DFT results

r2SCAN+U run on tetragonal Cs₄LaNp₃O₁₂ (space group I4/mmm) finished: crystal density = 7.51 g/cc
r2SCAN+rVV10 run on glassy Se-As (47 at.% As, balance Se) (remark: a learned potential made the glass) finished: mass per unit volume = 4.409 g/cc, Young's modulus = 14.745 GPa, ⟨CN⟩ = 2.467, mean bond length = 2.435 Å, formation energy relative to the pure elements = -0.024 eV per atom
r2SCAN+rVV10 run on tetragonal BiIn₂Sb (space group I4̄2d) finished: crystal density = 6.42 g/cc, formation energy ΔE_cp relative to the most competing phases = 2 meV per atom, E_coh per atom = 2.78 eV per atom, total DOS at the Fermi energy = 0.00 per eV per atom
r2SCAN+U+rVV10 run on W4PCl11 (space group C2/m) finished: crystal density = 4.81 g/cc, formation energy ΔE_cp relative to the most competing phases = 79 meV per atom
r²SCAN run on Mo2H (space group C2/m) finished: crystal density = 9.536 g/cc, mean nearest-neighbour distance = 2.016 Å, lattice parameter a = 4.604 Å, lattice parameter b = 3.091 Å, lattice constant c = 4.781 Å, lattice angle β of the conventional cell = 99.08 °
r²SCAN run on BaAgGe2 (space group Cmcm) finished: crystal density = 6.47 g/cc
r2SCAN+rVV10 run on monoclinic InMoO₆ (space group P2₁/m) finished: crystal density = 4.33 g/cc, formation energy ΔE_cp relative to the most competing phases = 51 meV per atom, E_coh per atom = 4.82 eV per atom
GGA-PBEsol run on hexagonal CaSiZn (space group P6₃/mmc) finished: crystal density = 3.627 g/cc, mean nearest-neighbour distance = 2.658 Å, lattice parameter a = 4.181 Å, lattice constant c = 8.078 Å, average Ca-site bond length (12 nearest neighbors) = 3.147 Å